formula	symmetry	theory	remark	result
tetragonal Ba2Ag3AuIn4	P-4m2, no. 115	DFT-r2SCAN	-	mass density 7.75 g cm⁻³
orthorhombic BaTa2Se4	Pbcm, no. 57	optB88-vdW	-	mass density 7.66 g cm⁻³; decomposition energy (negative if stable) 35 meV atom⁻¹
Zr19.7Hf11.7Ti2O66.7 glass	-	r²SCAN+rVV10	a learned potential made the glass	ρ 6.714 g cm⁻³; E-modulus 134.027 GPa; average cation CN 6.394; mean bond distance 2.109 angstrom; energy of formation -3.651 eV/atom
V5CAs3	P63/mcm	DFT-r2SCAN	-	mass density 7.10 g cm⁻³